Calculated properties

When the 237Np Mössbauer spectrum of Li2NpPuF8 (#82) is calculated with r²SCAN, the isomer shift against NpAl2 (Np) is 37 mm/s. When the 237Np Mössbauer spectrum of Cd2FeNpO6 (#2) is calculated with r²SCAN, the isomer shift against NpAl2 (Np) is -57 mm/s. We ran r2SCAN+rVV10 on the 237Np Mössbauer spectrum of Cs3CaNp3S8 (#166) and found that its isomer shift against NpAl2 (Np) is 5 mm/s. When the 237Np Mössbauer spectrum of FeNpO4 (P21/c) is calculated with r²SCAN, the isomer shift against NpAl2 (Np) is -55 mm/s. When the 237Np Mössbauer spectrum of Ba2ScNpO6 (#225) is calculated with r²SCAN, the isomer shift against NpAl2 (Np) is -40 mm/s. We ran r2SCAN+rVV10 on the 237Np Mössbauer spectrum of RbPtNpS3 (#63) and found that its isomer shift against NpAl2 (Np) is 2 mm/s. We ran r2SCAN+rVV10 on the 237Np Mössbauer spectrum of K4InNp3Se8 (#166) and found that its isomer shift against NpAl2 (Np) is 22 mm/s.